Computed values

GGA-PBE predicts that ZnSe has a cell volume (Z = 4) of 188.3 Å³.
GGA-PBEsol predicts that CsInI₃ (No. 148) has a unit cell volume (hexagonal axes) of 1306 Å³, a number of formula units Z of 6 and a volume per atom of 43.54 Å³.
GGA-PBE predicts that ordered Hg₂Sn₀.₅Ge₀.₅Se₄ (No. 5) has a unit cell volume of 816.6 Å³ and a number of atoms in the cell of 28.
r²SCAN+rVV10 gives PrEuTe2 (R-3m) a unit cell volume (hexagonal axes) of 397.3 Å³ and a number of formula units Z of 3.
r²SCAN predicts that Sr₂LaSb₃O₁₁ (No. 201) has a unit cell volume (Z = 4) of 924.1 Å³.
MACE-MPA-0 (machine-learned potential) predicts that Ge₂SSe (No. 166) has a unit cell volume (hexagonal axes) of 257.3 Å³ and a number of formula units Z of 3.
GGA-PBE predicts that Ho₃Mn₄Sn₄ (No. 71) has a unit cell volume (22 atoms) of 481.6 Å³ and a volume per atom of 21.89 Å³.
r²SCAN gives CaScOsO₆ (No. 163) a volume of the conventional unit cell of 234.7 Å³, a number of formula units Z of 2 and a volume per atom of 13.04 Å³.